First-principles data

| compound | space group | functional | result |
|---|---|---|---|
| LaMoO4F | C2/m | r²SCAN | high-frequency dielectric constant 3.01; ionic dielectric constant 5.33; refractive index n 1.74; optical birefringence 0.061; R (below E_g) 0.072; electronic polarizability 12.5 Å³ per formula unit |
| Dy2VO5 | P21/c | HSE06 | high-frequency dielectric constant 3.97; refractive index n 1.99; optical birefringence 0.134; R (below E_g) 0.110; electronic polarizability 12.8 Å³ per formula unit |
| Cs2NaInF6 | Fm-3m | r²SCAN | high-frequency dielectric constant 2.27; ionic dielectric constant 4.26; refractive index n 1.51; optical birefringence 0.000; R (below E_g) 0.041; electronic polarizability 12.4 Å³ per formula unit |
| BaGaSbS4 | P21/m | HSE06 | high-frequency dielectric constant 5.26; refractive index n 2.29; optical birefringence 0.151; R (below E_g) 0.154; electronic polarizability 26.3 Å³ per formula unit |